Ga/Hf site exchange in D022 Ga3Hf (space group #139) (charge: 0) was studied in DFT (r2SCAN), where its energy to exchange two nearby atoms equals 2.73 eV. Within r²SCAN+rVV10, Mo/W site exchange in Mo3S8W (space group #187) (charge: 0) is found to have an energy to exchange two nearby atoms of -0.04 eV. La/Si site exchange in La2O5Si (space group #15) (charge: 0) was studied in DFT (r2SCAN) (remark: ends as another defect, in which an exchanged atom lies far from the site that it was given), where its energy to exchange two nearby atoms equals 4.83 eV. Within DFT (r2SCAN), Mo/S site exchange in Chevrel-phase Mo3S4 (charge: 0) is found to have an energy to exchange two nearby atoms of 5.72 eV.